Computed values

Crystal  Space group  Method  Unit cell volume (20 atoms) [Å³]
As2 Ca1 Fe1 Li1  P21/c, No. 14  HSE  417.6